Q: What does Boltzmann equation in PET-MAD, on a structure that the potential relaxed and DFT didn't give for TaOI<sub>2</sub> in C2/m (temperature: 300)?
A: The average phonon thermal conductivity at 300 K from Boltzmann transport with an ML potential is 10.39 W m-1 K-1, the orientation-averaged phonon thermal conductivity at 300 K excluding phonon-isotope scattering (BTE with MLIP force constants) is 10.39 W m-1 K-1, the mean ratio of phonon linewidth to phonon frequency at 300 K from the Boltzmann equation with MLIP force constants is 1.4 %, the ratio of coherences' conductivity κ<sub>C</sub> to total lattice thermal conductivity at 300 K (Boltzmann equation, machine-learned force field) is 1 %, the four-phonon scattering rate normalized to the total rate for heat-carrying phonons at 300 K (BTE with MLP force constants) is 10 % and the phonon mean-free-path at a normalised accumulated thermal conductivity of 0.5 at 300 K (Peierls–Boltzmann equation, ML interatomic potential) is 32.2 nm.

Q: What does DFT (r2SCAN) give for 1T-HfS2 in P-3m1?
A: The maximum n-type power factor along the best axis at 600 K (τ = 10 fs) is 113.9 μW/(cm K²), the best-axis power factor S²σ at optimal hole doping at 600 K for a relaxation time of 10 fs is 39.4 μW/(cm K²), the electron transport effective mass at 600 K and a carrier density of 10²¹ cm⁻³ is 0.72 m_e, the m*<sub>cond</sub> (p = 10²¹ cm⁻³, T = 600 K) is 0.93 m_e, the N<sub>v</sub>*K* at 600 K for an electron density of 10²¹ cm⁻³ is 7.5 and the Fermi surface complexity factor at a hole concentration of 10²¹ cm⁻³ and 600 K is 2.5.

Task: estimate the the learned potential PET-MAD, at its own relaxed structure and not DFT's result for WON in Pmmn.
Answer: volume after relaxation with a machine-learning potential only 12.03 Å3/atom, formation energy (MLIP relaxation, no DFT) -1.043 eV per atom and E<sub>hull</sub> (ML potential only, no DFT relaxation) 266 meV per atom

Task: estimate the G0W0@r²SCAN result for LiOH·H<sub>2</sub>O in C2/m.
Answer: minimum direct G0W0 band gap (r2SCAN starting point) 8.98 eV and r2SCAN-based G0W0 direct–fundamental gap difference 0.16 eV